When orthorhombic Ge2Pb2Tm5 [No. 64] is calculated with anisotropic Eliashberg theory in r2SCAN, the anisotropic Eliashberg Tc (r2SCAN) is 0.0 K.
We ran anisotropic Eliashberg theory in r2SCAN on Heusler AlNi2Ta and found that its anisotropic Eliashberg Tc (r2SCAN) is 4.3 K.